Simulation summary

orthorhombic SrMg4Ga2 (space group No. 65), N_i | revTPSS | M_tot(host cell + one N atom) − M_tot(host cell): 0.00 μB